PtGe2(110) (Pnnm)/LiCoO2(10-14) (R-3m) was studied in r2SCAN+rVV10 with HSE06 band edges (remark: this method failed a lab check: a barrier's change between two metals on one substrate), where its φBn equals 2.07 eV and its φBp equals 2.19 eV.

the Ni(001)/rock salt-type CaO(001) interface was studied in r2SCAN+rVV10 with HSE06 band edges, where its φBn equals 2.56 eV.

a HfC/Si(111) stack was studied in r2SCAN with HSE06 band edges (remark: this method failed its lab check), where its φBn equals 0.29 eV and its φBp equals 0.83 eV.

a TiPt3/ZnTe(001) stack was studied in r2SCAN with HSE06 band edges (remark: this method failed its lab check), where its φBn equals 1.78 eV and its φBp equals 0.18 eV.

Within r2SCAN+rVV10 with HSE06 band edges, Zr2InN(0001) (P63/mmc)/CaO2H2(0001) (P-3m1) (remark: this method failed a lab check: a barrier's change between two metals on one substrate) is found to have a φBn of 1.52 eV and a φBp of 4.62 eV.

monolayer ZrSe2 on W(100) was studied in r2SCAN+rVV10 with HSE06 band edges (remark: this method failed a lab check: a barrier's change between two contacts, against spectra), where its φBn equals 0.356 eV and its φBp equals 0.687 eV.

ThGe(100) (Fm-3m)/ZrO2(100) (P42/nmc) was studied in r2SCAN+rVV10 with HSE06 band edges (remark: this method failed a lab check: a barrier's change between two metals on one substrate), where its φBn equals 1.14 eV and its φBp equals 4.55 eV.

WSi2(110) (I4/mmm)/Ga2O3(0001) (R-3c) was studied in r2SCAN+rVV10 with HSE06 band edges (remark: this method failed a lab check: a barrier's change between two metals on one substrate), where its φBn equals 1.30 eV and its φBp equals 3.34 eV.